Simulation summary

- Sr2PtZnN in P21/m: r2SCAN states at Fermi level with spin-orbit coupling 0.39 per eV per atom
- Li3HoSb2 in P-3m1, Te on Sb's site: r²SCAN with HSE06 band edges (remark: 4f levels left out) transition level above valence band (+1/0) 0.13 eV, transition level below conduction band (+1/0) 0.01 eV
- ordered BaAl$_{0.5}$In$_{1.5}$O$_{4}$ in P3: r2SCAN volume 18 Å³/atom
- PtS in P4$_{2}$/m, Br replacing S: r²SCAN with HSE06 band edges transition level above valence band (+1/0) 1.21 eV, transition level below conduction band (+1/0) 0.04 eV
- In2Al2AsP3 in P3m1: GFN1-xTB (tight binding) lowest optical phonon at the zone centre (negative if imaginary) 21.32 cm⁻¹
- NiRh4Cu in P4/mmm: r²SCAN + spin-orbit coupling spin magnetisation 0.39 T
- Pd$_{2}$AuSn$_{4}$ in R$\bar{3}$m, neutral Sn-on-Au antisite defect, simulation box of 28 atoms: r2SCAN mean outward shift of the defect site's first shell of neighbours 0.081 Å, largest shift of a host atom 0.131 Å
- La$_{6}$GeAs$_{5}$ in C2/m: r²SCAN+rVV10 resistivity times mean free path along worst axis 32.2 ×10⁻¹⁶ Ω m²
- β′-NbRu(101) on cubic CdF$_{2}$(110): r²SCAN+rVV10 (remark: this method failed a lab check: work of separation) work of separation 2.30 J/m²
- La$_{4}$BiSe$_{3}$ in I4/mmm: r²SCAN+rVV10 colour CIELAB (L*) 54, colour CIELAB (a*) -1, colour CIELAB (b*) -1, colour CIELAB (C*) 2
- BaSr2F in Fd-3m: r²SCAN+rVV10 nearest neighbours (Sr–F) 2.45 Å, nearest neighbours (Ba–Sr) 4.70 Å
- MgPd2Ag in F-43m: r2SCAN calculated band gap 0.0 eV